tetragonal Pt2CuIn (I4/mmm, No. 139); r²SCAN; unit-cell volume (8 atoms) 123.3 Å³
Ag2BC (P-6m2); GGA-PBEsol; unit-cell volume (Z = 1) 50.73 Å³